Q: What does r²SCAN+rVV10 with HSE06 band edges give for P63/mmc WSe2(0001) on I-42d ZnSnP2(101)?
A: The valence band lineup (WSe2 measured from ZnSnP2) is 0.369 eV and the conduction band lineup (WSe2 measured from ZnSnP2) is 0.0672 eV.

Task: estimate the r²SCAN+rVV10 with HSE06 band edges result for P63/mmc MoSe2(0001) on C2/m MgV2O6(001).
Answer: valence band lineup (MoSe2 measured from MgV2O6) 2.56 eV and conduction band lineup (MoSe2 measured from MgV2O6) -0.0191 eV

Task: estimate the r²SCAN+rVV10 with HSE06 band edges result for SnO2(101) with a Ca2SnO4(010) overlayer, coincidence cell 3.
Answer: valence band lineup (Ca2SnO4 measured from SnO2) 0.504 eV and conduction band lineup (Ca2SnO4 measured from SnO2) 2.13 eV

Task: estimate the r²SCAN+rVV10 with HSE06 band edges result for SiO2(101) [P41212] with a Ca3VN3(010) overlayer.
Answer: valence band lineup (Ca3VN3 measured from SiO2) 4.70 eV and conduction band lineup (Ca3VN3 measured from SiO2) -0.95 eV

Q: What does r²SCAN+rVV10 with HSE06 band edges give for cubic PbTiO3(100) with a MgBr2(0001) overlayer?
A: The valence band lineup (MgBr2 measured from PbTiO3) is -1.65 eV and the conduction band lineup (MgBr2 measured from PbTiO3) is 1.10 eV.

Task: estimate the r²SCAN+rVV10 with HSE06 band edges result for Fm-3m SrO(100) on Fm-3m MgO(100).
Answer: valence band lineup (SrO measured from MgO) 0.454 eV and conduction band lineup (SrO measured from MgO) -1.46 eV

Q: What does r²SCAN+rVV10 with HSE06 band edges give for CoAl2O4(111) with a Nb2O5(100) overlayer?
A: The valence band lineup (Nb2O5 measured from CoAl2O4) is -2.33 eV and the conduction band lineup (Nb2O5 measured from CoAl2O4) is -3.31 eV.

Task: estimate the r²SCAN+rVV10 with HSE06 band edges result for Pm-3m CsPbCl3(110) on F-43m HoAuSn(110) (remark: 4f levels left out).
Answer: valence band lineup (CsPbCl3 measured from HoAuSn) -1.20 eV

Q: What does r²SCAN+rVV10 with HSE06 band edges give for AlAs(110) with a hexagonal ZnS(10-10) [4H polytype] overlayer?
A: The valence band lineup (ZnS measured from AlAs) is -0.65 eV and the conduction band lineup (ZnS measured from AlAs) is 0.81 eV.

Task: estimate the r²SCAN+rVV10 with HSE06 band edges result for SnF4(001) with a LiF(100) overlayer.
Answer: valence band lineup (LiF measured from SnF4) 3.42 eV and conduction band lineup (LiF measured from SnF4) 9.73 eV

Task: estimate the r²SCAN+rVV10 with HSE06 band edges result for ScAlN2(010) [wurtzite (10-10)] with a SnTe(100) overlayer.
Answer: valence band lineup (SnTe measured from ScAlN2) 2.24 eV and conduction band lineup (SnTe measured from ScAlN2) -1.71 eV

Q: What does r²SCAN+rVV10 with HSE06 band edges give for Fm-3m NaI(110) on Pnma MoO3(100)?
A: The valence band lineup (NaI measured from MoO3) is 2.80 eV and the conduction band lineup (NaI measured from MoO3) is 4.07 eV.